Simulation summary

At the EAM (force field) level, orthorhombic AgAl7 (Pmmm) shows a cell volume per atom of 17 Å^3/atom. According to DFT-LDA, an Ir_Co center in rhombohedral MgLa2CoO6 (R-3) (on 1 of 4 sublattice sites) has a net spin magnetic moment per cell of 3.994 μ_B and a max. atomic spin moment m_s of 1.094 μ_B. At the r2SCAN+U and HSE06 level, hexagonal Ba3Mn2TiO9 (P63/mmc) shows a high-frequency dielectric constant of 5.52, an ε_ion of 30.9, an index of refraction of 2.35, an optical birefringence of 0.170, a reflectance R (hν < E_g) of 0.162 and an electronic polarisability of 27.3 Å³ per formula unit. At the r2SCAN+rVV10 level, amorphous Zr40Bi34Te26 oxide (remark: a learned potential made the glass) shows a phonon heat capacity C_v(100 K) in the harmonic approximation of 0.156 J g⁻¹ K⁻¹, a phonon heat capacity C_v(150 K) in the harmonic approximation of 0.220 J g⁻¹ K⁻¹, a phonon heat capacity C_v(200 K) in the harmonic approximation of 0.269 J g⁻¹ K⁻¹, a phonon heat capacity C_v(250 K) in the harmonic approximation of 0.304 J g⁻¹ K⁻¹, a phonon heat capacity C_v(300 K) in the harmonic approximation of 0.329 J g⁻¹ K⁻¹ and a phonon heat capacity C_v(400 K) in the harmonic approximation of 0.360 J g⁻¹ K⁻¹. At the an optimally tuned hybrid (PBE-based, with a spin-orbit correction) level, suredaite (PbSnS3) shows a calculated optimally tuned hybrid-functional separation between the lowest direct gap and the fundamental gap of 0.04 eV. According to DFT (r2SCAN), monoclinic Li2Sc2PaSe6 (C2/m) has an electron effective mass along a direction 7° from [10−1] of 0.72 m_0, an electron effective mass along b of 0.94 m_0 and an electron effective mass along a direction 7° from [101] of 1.1 m_0. According to r2SCAN with HSE06 band edges, an O_N center in monoclinic GaAl2N3 (Cc) (4a site at x = 0.37, y = 0.41, z = 0.12, growth conditions giving the lowest defect formation energy) (remark: further charges may be stable) has a formation energy (E_F = E_g/2) of 0.26 eV. According to hybrid DFT (HSE06), hexagonal Ba4Nb2O9 (P63/m) has a calculated band gap E_g of 5.2 eV. At the r2SCAN + SOC level, negative charge carriers (e⁻) in orthorhombic GaTeCl (Pnnm) shows a thermopower S with 1e+18 carriers/cm³ at 300 K of -563 μV/K, a thermopower S with 1e+19 carriers/cm³ at 300 K of -366 μV/K, a thermopower S with 1e+20 carriers/cm³ at 300 K of -181 μV/K and a thermopower S with 1e+21 carriers/cm³ at 300 K of -54 μV/K. At the DFT (r2SCAN) level, tetragonal SrLa2PtO5 (P4/mbm) shows an avg. Bader vol. (Sr) of 18.3 Å^3, an avg. Bader vol. (La) of 17.1 Å^3, an avg. Bader vol. (Pt) of 19.4 Å^3 and an avg. Bader vol. (O) of 13.2 Å^3. According to r2SCAN+rVV10 with HSE06 band edges, a bilayer with PtSe2 on top of ZrSe3 has a conduction-band edge of the top layer above that of the bottom layer of 0.488 eV. According to DFT (r2SCAN), monoclinic Na3In(PO4)2 (C2/m) (remark: has imaginary modes) has a largest imaginary phonon frequency of -25 cm-1, an upper limit of the phonon spectrum of 1196 cm-1 and a highest longitudinal-optic mode frequency at the Brillouin zone centre of 1196 cm-1.